First-principles data

[r2SCAN] Sn3AlIr4La2 (P-4m2, no. 115): elastic stiffness constant C11 = 166 GPa, elastic stiffness constant C12 = 125 GPa, elastic stiffness constant C13 = 117 GPa, elastic stiffness constant C33 = 198 GPa, elastic stiffness constant C44 = 35.0 GPa, elastic stiffness constant C66 = 31.4 GPa
[r2SCAN] Pt4LaCa (F-43m, no. 216): elastic stiffness constant C11 = 214 GPa, elastic stiffness constant C12 = 121 GPa, elastic stiffness constant C44 = 73.5 GPa
[r2SCAN] Ni2AuGe4 (R-3m): density of states at the Fermi energy = 0.32 per eV per atom
[r2SCAN] ZrPt2Ba3O9 (P63/mmc, no. 194): average self-force constant of Ba = 82 N/m, average self-force constant of Pt = 679 N/m, average self-force constant of Zr = 369 N/m, average self-force constant of O = 195 N/m
[r2SCAN] Co6FeZr2 (C2/m, no. 12): resistivity–mean free path product along the worst axis = 19.2 ×10⁻¹⁶ Ω m², current spin polarization = 49 %
[r2SCAN+rVV10] NdRbSe2 (R-3m, no. 166), for T = 300 K: phonon frequency at which cumulative κ_lat reaches 50% of the total = 53 cm^-1, phonon frequency at which cumulative κ_lat reaches 90% of the total = 107 cm^-1
[r2SCAN with HSE06 band edges] NiMgLa2O6 (R-3, no. 148), lanthanum-site erbium, at the chemical potential limit most favorable to the defect (remark: further charges may be stable): defect formation energy at mid-gap = 0.98 eV
[Stillinger-Weber (force field)] HgCd2S2Te (Imm2, no. 44), ε_biax = -1.5% in the (010) plane (remark: without LO-TO splitting): highest-frequency Γ mode without LO–TO splitting = 369 cm^-1
[r2SCAN+rVV10] TaZnSr2O6 (I4/m, no. 87): cell volume per atom = 12.4 Å³/atom
[r2SCAN+rVV10] double-layer MoO3: W_sep = 0.393 J/m², interlayer shear force constant per unit area = 76.7 GPa/nm, vertical gap between the layers' outermost atomic centres = 0.696 Å
[r2SCAN] Pt3Au5 (P2/m): N_5d(E_F) of Pt in states/(eV·Pt atom) = 0.61, N_5d(E_F) of Au in states/(eV·Au atom) = 0.095
[HSE06] Al4GeO8 (C2/m, no. 12), uniaxial strain ε = -2% along [100]: theoretical energy gap = 5.98 eV